Calculations on Mg6GeO8 (Fm-3m) (at 3 GPa) with r2SCAN yield a lowest zone-center optical phonon frequency (negative if imaginary) of 219.3 cm⁻¹, a mean κ_lat (T = 300 K) of 18.66 W/m-K and an average lattice thermal conductivity of the isotopically pure crystal at 300 K of 19.32 W/m-K.

With HSE12s+SOC, we obtain for monoclinic BiNbO₄ (#13) a lowest zone-center optical phonon frequency (negative if imaginary) of 13.81 cm⁻¹.

With SevenNet-l3i5+D3(BJ) (machine-learned potential), we obtain for tetragonal Li₂NaAuO (#123) a lowest zone-center optical phonon frequency (negative if imaginary) of 71.38 cm⁻¹.

Calculations on rhombohedral TlSiP (#160) with PBEsol yield a lowest zone-center optical phonon frequency (negative if imaginary) of 29.27 cm⁻¹.

With Stillinger-Weber (force field), we obtain for Cd4HgS4Te (Imm2) (-1% biaxial strain in the (001) plane) a lowest zone-center optical phonon frequency (negative if imaginary) of 50.13 cm⁻¹.

Calculations on trigonal Cd₃HgS₂Te₂ (#156) (at a pressure of 6 GPa) with Stillinger-Weber (force field) yield a lowest zone-center optical phonon frequency (negative if imaginary) of 37.10 cm⁻¹.

Calculations on trigonal SrPbHg₂O₂S₂ (#156) with rVV10 yield a lowest zone-center optical phonon frequency (negative if imaginary) of 16.83 cm⁻¹.

With r2SCAN, we obtain for rhombohedral BaMgS₂O₈ (#148) (under biaxial strain of +1.2% in the (101̄0) plane) a lowest zone-center optical phonon frequency (negative if imaginary) of 89.84 cm⁻¹, a mean electronic dielectric constant ε∞ of 2.614 and a mean long-wavelength refractive index of 1.617.

With PET-OMAD-S (machine-learned potential), we obtain for chalcopyrite AuInS₂ a lowest zone-center optical phonon frequency (negative if imaginary) of -42.02 cm⁻¹.

Calculations on monoclinic Ta₂Cu (#11) with HSE06 yield a lowest zone-center optical phonon frequency (negative if imaginary) of 65.67 cm⁻¹.

Calculations on trigonal SrMgCu₂Zn₂ (#164) with LDA yield a lowest zone-center optical phonon frequency (negative if imaginary) of 97.11 cm⁻¹.

Calculations on tetragonal ZrNi₂Cu (#119) with EAM (force field) yield a lowest zone-center optical phonon frequency (negative if imaginary) of 142.6 cm⁻¹.

Calculations on tetragonal TiNbVBi (#139) (under biaxial strain of -1% in the (100) plane) with PET-OMAD-S (machine-learned potential) yield a lowest zone-center optical phonon frequency (negative if imaginary) of 58.25 cm⁻¹.

With PBEsol, we obtain for CdZn2HgSeTe3 (Cm) (-1% biaxial strain in the (001) plane) a lowest zone-center optical phonon frequency (negative if imaginary) of 23.80 cm⁻¹.

Calculations on monoclinic HfWS₂Se₂ (#12) with rVV10 yield a lowest zone-center optical phonon frequency (negative if imaginary) of 57.35 cm⁻¹.

Calculations on rhombohedral KLiSe₆At₂ (#146) with PET-MAD-S 1.6 (machine-learned potential) yield a lowest zone-center optical phonon frequency (negative if imaginary) of -71.54 cm⁻¹.

With PBEsol, we obtain for tetragonal AlB₄N₅ (#82) (under biaxial strain of +3% in the (001) plane) a lowest zone-center optical phonon frequency (negative if imaginary) of 435.9 cm⁻¹, a mean κ_lat (T = 300 K) of 126.6 W/m-K, a lattice thermal conductivity perpendicular to the c axis at 300 K of 124.4 W/m-K, a lattice thermal conductivity in the c direction at 300 K of 131.0 W/m-K and an average lattice thermal conductivity of the isotopically pure crystal at 300 K of 136.4 W/m-K.

Calculations on rhombohedral InGaAl₂O₆ (#148) ([0001] axis strained uniaxially by +1%) with PBEsol yield a lowest zone-center optical phonon frequency (negative if imaginary) of 118.4 cm⁻¹, a mean κ_lat (T = 300 K) of 9.008 W/m-K, a lattice thermal conductivity perpendicular to the c axis at 300 K of 10.02 W/m-K, a lattice thermal conductivity in the c direction at 300 K of 6.991 W/m-K and an average lattice thermal conductivity of the isotopically pure crystal at 300 K of 9.027 W/m-K.

With optB88-vdW, we obtain for cubic NaSrSb (#216) a lowest zone-center optical phonon frequency (negative if imaginary) of 129.1 cm⁻¹.

With PBEsol, we obtain for orthorhombic SrVNO₂ (#46) a lowest zone-center optical phonon frequency (negative if imaginary) of -470.9 cm⁻¹.

Calculations on tetragonal BeHgGe₂P₄ (#82) with HSE06 yield a lowest zone-center optical phonon frequency (negative if imaginary) of 79.02 cm⁻¹.

With r2SCAN, we obtain for W3TaSi2C6 (P3m1) a lowest zone-center optical phonon frequency (negative if imaginary) of 35.86 cm⁻¹.

With HSE06, we obtain for tetragonal LaZnGa₃ (#107) a lowest zone-center optical phonon frequency (negative if imaginary) of 47.60 cm⁻¹.

With r2SCAN, we obtain for cubic YAlF₆ (#225) (under biaxial strain of -3% in the (001) plane) a lowest zone-center optical phonon frequency (negative if imaginary) of -118.9 cm⁻¹, a mean electronic dielectric constant ε∞ of 1.904, a mean long-wavelength refractive index of 1.380 and a birefringence Δn (ne − no) of 0.003.